With r²SCAN, we obtain for GeNi₅ (C2/m, monoclinic) a lattice parameter a of 7.754 Å, a lattice parameter b of 3.557 Å, a cell length c of 4.955 Å, a crystallographic density Dx of 9.316 g/cc, an avg. NN distance rNN of 2.451 Å and a conventional unit-cell parameter β of 107.3 deg.

With r²SCAN, we obtain for Co₂Cr (Cm, monoclinic) (remark: doubtful) a net magnetic moment μ of 0.55 μB per atom.

Calculations on Bi₂O₇Sn₂ (C2/m, monoclinic) (under 12 GPa pressure) with r²SCAN yield a lowest q = 0 optical phonon frequency ν_opt (minus sign if imaginary) of 69.21 1/cm, a relative permittivity εr (electronic contribution, averaged over directions) of 5.410 and a n∞ (orientational average) of 2.326.

With r2SCAN+rVV10, we obtain for Hf₀.₇₉Al₀.₂₁O₁.₇N₀.₁₃ glass (remark: a learned potential made the glass) an ion-clamped dielectric constant of 4.33 and an εs of 19.0.

With r2SCAN+U and HSE06, we obtain for Co(VO)₂(PO₄)₂·4H₂O (P1̄, triclinic) a band center of the strongest IR absorption of 3509 1/cm, an integrated molar absorption coefficient of the strongest IR band of 7923 km/mol, a total infrared intensity of 25505 km/mol and a max. polar LO freq. of 3598 1/cm.

With r2SCAN+rVV10, we obtain for RaSrMgP2 (Cmc21) a principal component of the electric field gradient at the radium site of 24.0 ×10²¹ V/m², a Ra-site field-gradient asymmetry parameter of 0.86, a principal component of the electric field gradient at the strontium site of 5.00 ×10²¹ V/m², a Sr-site field-gradient asymmetry parameter of 0.04, a magnitude of CQ(Sr) of 36.9 MHz and a position of the highest-frequency peak in the strontium NQR spectrum of 6.15 MHz.

Calculations on Sb on Sn's site in MgSnP2 (I-42d) (in the growth that favours it most) with r2SCAN with HSE06 band edges yield an E_f(q = +1, EF = E_VBM) of -0.04 eV, an E_f(q = 0, EF = E_VBM) of 1.47 eV and an E_f(q = -1, EF = E_VBM) of 3.41 eV.

With BEEF-vdW, we obtain for O₂PbV (R3̄m, rhombohedral) (uniaxial [112̄0] strain of +2%, laterally clamped) a net magnetic moment μ of 0.45 μB per atom.

With r2SCAN+U, we obtain for CoF₄Na₂ (Pbam, orthorhombic) a distance to the convex hull of 0.0 meV atom⁻¹ and a crystallographic density Dx of 3.57 g/cc.

With r2SCAN+rVV10, we obtain for the (100) surface of ZrSe3 (P21/m) (ending in Se over Se and Zr) an average surface stress (fxx + fyy)/2 (positive in tension) of 0.1 N/m.

With r²SCAN, we obtain for FeCo4Zn (Cmmm) a principal component of the electric field gradient at the iron site of -1.34 ×10²¹ V/m², a Fe-site field-gradient asymmetry parameter of 0.66, a principal component of the electric field gradient at the zinc site of 0.51 ×10²¹ V/m², a Zn-site field-gradient asymmetry parameter of 0.62, a magnitude of CQ(Zn) of 1.51 MHz and a position of the highest-frequency peak in the zinc NQR spectrum of 0.424 MHz.

With LMBJ, we obtain for Mg2Zn3SSe4 (R3m) a calculated width of the largest electronic gap close to EF of 3.069 eV and a calculated HOMO-LUMO gap of 3.069 eV.

With r²SCAN, we obtain for Mg2PtPd3 (Cmmm) a lattice parameter a of 4.015 Å, a lattice parameter b of 12.21 Å, a cell length c of 3.775 Å, a crystallographic density Dx of 10.10 g/cc, an avg. NN distance rNN of 2.721 Å and a minimum distance between any two atoms of 2.683 Å.

Calculations on Ti₃AlC (110) deposited on perovskite CaSnO₃ (010) with r2SCAN+rVV10 (remark: this method failed a lab check: work of separation) yield a separation work of 4.55 J/m2.

Calculations on InNi₂Zr₂ (P4/mbm, tetragonal) with r²SCAN yield a formation enthalpy of -0.55 eV per atom.

With r²SCAN, we obtain for Pt₂SnTb (P6₃/mmc, hexagonal) a G-modulus of 53.3 GPa, a tensile modulus of 142 GPa, a Poisson's ratio (μ) of 0.33, a crystallographic density Dx of 13.7 g/cc, a hydrostatic bulk modulus of 140 GPa and an AU of 0.09.